DFT results

monoclinic FeMnV4 (C2/m, No. 12) by DFT-r2SCAN → states at the Fermi level 0.59 per eV per atom
orthorhombic ZnNi4Y (Cmmm, No. 65) by DFT-r2SCAN → shear modulus 68.8 GPa, Young's modulus 179 GPa, Poisson ratio 0.30, density 7.86 g/cm³, hydrostatic bulk modulus 150 GPa, universal anisotropy index 0.26
tetragonal GaIr4La2Si3 (P-4m2, No. 115) by DFT-r2SCAN → bulk modulus 172 GPa
rhombohedral UIn3Tl3Se8 (R-3m, No. 166) by r²SCAN+rVV10 → largest spin moment within a sphere 1.99 μB
feldspar-type Ga2SrSi2O8 by DFT-HSE06 → electronic permittivity 2.59, refractive index 1.61, birefringence 0.016, reflectance below the gap 0.054, electronic polarisability 15.1 Å³ per formula unit
amorphous 61.3Al2O3·38.7TiO2 by DFT-r2SCAN (remark: a learned potential made the glass) → static dielectric constant 12.722
cubic cobalt diphosphide (CoP2) (Pa-3, No. 205) by PET-OMat-S (machine-learned potential) → formation energy -0.3 eV/atom
orthorhombic ordered Sc1.5In0.5BN3 (Amm2, No. 38) by r²SCAN-L → density of states within about 0.4 eV of the Fermi level 0.100 states/eV per atom
orthorhombic CdLiNa2Cl5 (Cmc21, No. 36) by DFT-r2SCAN → energy above hull 31 meV/atom, cohesive energy 3.08 eV/atom, density 2.77 g/cm³
orthorhombic Ru6NbTa5 (Immm, No. 71) by DFT-r2SCAN → formation energy -0.4 eV/atom
tetragonal CuBa2Si2O7 (P-421m, No. 113) by DFT-r2SCAN (remark: without LO-TO splitting) → highest zone-center phonon 994 cm-1
FeNi2Pt (P4/mmm) by DFT-r2SCAN → calculated band gap 0.0 eV
Ag5Zr3, film, in (110) orientation,, about 7 Å thick, with zinc in place of the outermost silver by DFT-r2SCAN → density of states within about 0.2 eV of the Fermi level 0.727 states/eV per atom
cubic TaAg3S4 (P-43m, No. 215) by r²SCAN+rVV10 → highest phonon frequency 397 cm-1, mean phonon frequency 183 cm-1, Debye temperature of the mean phonon frequency 352 K, widest phonon gap 99 cm-1, zero point energy 34.1 meV/atom, isochoric specific heat at 298 K 0.289 J/(g K)
monoclinic UCr2Rb2Te6 (C2/m, No. 12) by r²SCAN+rVV10 → electron mass (along a) 0.70 m_e, electron mass (along b) 0.95 m_e, electron mass (normal to the ab plane) 14 m_e
tetragonal ordered MgTe0.8S0.2 (I-4m2, No. 119) by r²SCAN+rVV10 → highest phonon frequency 338 cm-1, highest longitudinal phonon frequency at gamma 336 cm-1, mean phonon frequency 175 cm-1, Debye temperature of the mean phonon frequency 336 K, widest phonon gap 31 cm-1, zero point energy 32.6 meV/atom
CaIr2P2 (P3221) by r²SCAN + spin-orbit coupling (remark: The undoped crystal's own electrons and holes change the coefficient by 10 μV/K or more up to 10¹⁸ per cm³ at 300 K, up to 10²⁰ at 600 K and up to 10²⁰ at 900 K, and the second set's often at heavier doping and lower temperature too. Those values, of which some even have their sign reversed, hang on the gap, and on giving electrons and holes the same relaxation time. r2SCAN usually makes a gap too narrow. HSE06 gives these bands a gap of 0.57 eV) → undoped Seebeck coefficient (a, 300 K) -186 μV/K, undoped Seebeck coefficient (a, 600 K) -158 μV/K, undoped Seebeck coefficient (a, 900 K) -140 μV/K, undoped Seebeck coefficient (c, 300 K) 189 μV/K, undoped Seebeck coefficient (c, 600 K) 83 μV/K, undoped Seebeck coefficient (c, 900 K) 36 μV/K
Ag2CuAl (P2/m), neutral Al vacancy, 32-atom cell, from the pure elements by r²SCAN+SOC (remark: doubtful: it includes the strain energy of another functional's geometry) → formation energy 1.2 eV
rhombohedral ordered CdTe0.5Se0.5 (R3m, No. 160) by r²SCAN + spin-orbit coupling (remark: The undoped crystal's own electrons and holes change the coefficient by 10 μV/K or more up to 10¹⁸ per cm³ at 600 K and up to 10¹⁹ at 900 K, and the second set's often at heavier doping and lower temperature too. Those values, of which some even have their sign reversed, hang on the gap, and on giving electrons and holes the same relaxation time. r2SCAN usually makes a gap too narrow. HSE06 gives these bands a gap of 0.77 eV) → undoped conductivity over relaxation time (300 K) 0.00024 ×10¹⁸ per Ω m s, undoped conductivity over relaxation time (600 K) 0.041 ×10¹⁸ per Ω m s, undoped conductivity over relaxation time (900 K) 0.29 ×10¹⁸ per Ω m s
trigonal MnTiSr2Se6 (P-3m1, No. 164) by DFT-HSE06 → magnetic moment 0.3 μB/atom
monoclinic Al2RuSc (P21/m, No. 11) by DFT-r2SCAN → elastic constant (C11) 224 GPa, elastic constant (C12) 103 GPa, elastic constant (C13) 71.2 GPa, elastic constant (C22) 135 GPa, elastic constant (C23) 92.2 GPa, elastic constant (C33) 199 GPa
trigonal Ru2SrO6 (P-31m, No. 162), under biaxial strain of -4.5% in the (0001) plane, other dimensions fixed by PET-MAD-S 1.6+D3(BJ) (machine-learned potential) → lowest optical phonon at the zone centre (negative if imaginary) 25.06 cm⁻¹
monoclinic BaP2 (P21/c, No. 14) by r²SCAN+rVV10 → calculated band gap 0.7 eV
tetragonal Sn4Cu4Zr3 (I-42m, No. 121) by DFT-r2SCAN → mean Bader charge (Zr) 1.52 e, mean Bader charge (Cu) -0.79 e, mean Bader charge (Sn) -0.35 e
rhombohedral ScGa3Zn2O8 (R-3m, No. 166) by DFT-r2SCAN → lowest optical phonon at the zone centre (negative if imaginary) 122.2 cm⁻¹, mean electronic relative permittivity 3.962, long-wavelength refractive index (mean over directions) 1.990, birefringence (extraordinary less ordinary index) 0.035
triclinic C26H36Al2Cl6N2 (P-1, No. 2) by r²SCAN+rVV10 → electron density of states mass 14 m_e, effective density of conduction states at 300 K 1.4e+21 per cm³, distance to the next conduction band 3.29 eV, hole mass 20 m_e, hole density of states mass 8.0 m_e, effective density of valence states at 300 K 5.7e+20 per cm³
monoclinic Co2VO7P (Cm, No. 8) by r²SCAN+U and HSE06 → electronic permittivity 3.99, ionic permittivity 7.98, refractive index 2.00, birefringence 0.058, reflectance below the gap 0.111, electronic polarisability 14.9 Å³ per formula unit
tetragonal SnTaRu2 (I4/mmm, No. 139) by DFT-r2SCAN → absorption of a small sphere in water (400 to 700 nm) 5.4 μm²/μm³, absorption of a small sphere in water (700 to 1350 nm) 3.8 μm²/μm³
Sc4GaN3 (P63/mmc) by DFT-r2SCAN → volume 14 Å³/atom
TaTe2(20-1) on a MgAl2O4(111) substrate by r²SCAN+rVV10 with HSE06 band edges (remark: this method failed a lab check: a barrier's change between two metals on one substrate) → electron barrier 5.66 eV, hole barrier 1.61 eV
monoclinic Zn2Ge3O8 (C2/m, No. 12), electrons in the conduction band by r²SCAN + spin-orbit coupling → Seebeck coefficient at 300 K (doping 1e+18 per cm³) -336 μV/K, Seebeck coefficient at 300 K (doping 1e+19 per cm³) -153 μV/K, Seebeck coefficient at 300 K (doping 1e+20 per cm³) -42 μV/K
Mg3Hf3Ni15Si7 (R3m) by DFT-r2SCAN → calculated band gap 0.0 eV